Compound & Space group & System & Method & Result \\
\hline
(01$\bar{1}$3) S1 Se1 Sn1 surface & P3m1, #156 & - & r²SCAN+rVV10 & surface energy 0.34 J/m² \\
Mg2 O8 Pb3 & C2/m, #12 & - & HSEsol & net magnetic moment 0.00 μB per atom \\
La1 Lu1 O8 Ta2 & C2, #5 & - & LDA & computed band gap 3.97 eV \\
IrBr2Cl & C2/m & - & r²SCAN+rVV10 & mean Bader charge (Ir) 0.79 e; mean Bader charge (Br) -0.21 e; mean Bader charge (Cl) -0.38 e \\
Cu1 Se7 Y8 & Fm$\bar{3}$m, #225 & - & r²SCAN & reflectance (450 nm) 20 %; reflectance (550 nm) 27 %; reflectance (633 nm) 48 %; reflectance (650 nm) 50 % \\
As2 O6 Ra1 & P$\bar{3}$1m, #162 & +0.8% [1$\bar{1}$00] uniaxial strain & HSE06+BSE & binding energy of the lowest direct exciton 0.707 eV; refractive index at 589 nm with excitons 1.942 \\
Al3 La3 Mn1 Sn2 & P$\bar{6}$2m, #189 & - & r²SCAN & bulk modulus 64 GPa \\
Cu2 Ge1 S2 Se1 & Imm2, #44 & - & HSE06 & computed least direct gap 0.69 eV \\
Nb1 Ni9 Sc2 & P4/mmm, #123 & - & r²SCAN & magnetisation 0.019 T; spin polarisation at Fermi level -47 % \\
Bi1 Gd3 I4 O4 & Amm2, #38 & - & r²SCAN+rVV10 & net magnetic moment 0.00 μB per atom \\
Cs2CoI4 & Pnma & - & HSE06 & computed band gap 3.46 eV \\
Ca1 Ga4 Rh1 & Pmma, #51 & - & r²SCAN & shear modulus 48.3 GPa; Young's modulus 121 GPa; Poisson ratio 0.26; density 6.47 g/cm³; hydrostatic bulk modulus 83.4 GPa; universal anisotropy index 0.28 \\
Cl6 Cs1 Re1 & C2/c, #15 & - & HSE06 & computed band gap 0.77 eV \\
Ra4Cu2Sc2O9 & Fmmm & - & r²SCAN+U & field gradient Vzz (Sc) 4.85 ×10²¹ V/m²; field gradient's asymmetry (Sc) 0.25; quadrupole coupling size (Sc) 25.8 MHz; highest NQR line (Sc) 5.50 MHz \\
TlFeTiS3 & P-1 & - & r²SCAN & electron mass (at 17° from a) 1.7 m_e; electron mass (at 20° from the normal to the ac plane) 4.2 m_e; electron mass (at 23° from [10−1]) 7.1 m_e \\
Ga1 Pd1 Sn1 Sr1 & R3m, #160 & - & r²SCAN & absorption of a small sphere in water (400 to 700 nm) 24 μm²/μm³; absorption of a small sphere in water (700 to 1350 nm) 6.8 μm²/μm³ \\